Simulation summary

r²SCAN+U+rVV10 gives CuReO4 (copper(I) perrhenate) (P2/c) a shear modulus of 33 GPa and a Young's modulus of 90 GPa. r2SCAN gives Ca2LaRuO6 (P-1) a shear modulus of 62.5 GPa, a Young's modulus of 163 GPa, a Poisson ratio of 0.31, a density of 5.21 g/cm³, a hydrostatic bulk modulus of 140 GPa and a universal anisotropy index of 0.35. r2SCAN predicts that Cu2Au2Ga (C2/c) has a shear modulus of 27.1 GPa, a Young's modulus of 76.5 GPa, a Poisson ratio of 0.41, a density of 13.4 g/cm³, a hydrostatic bulk modulus of 142 GPa and a universal anisotropy index of 1.3. r2SCAN predicts that Hf3VC2As2 (P3m1) has a shear modulus of 111 GPa, a Young's modulus of 273 GPa, a Poisson ratio of 0.23, a density of 10.6 g/cm³, a hydrostatic bulk modulus of 166 GPa and a universal anisotropy index of 0.52.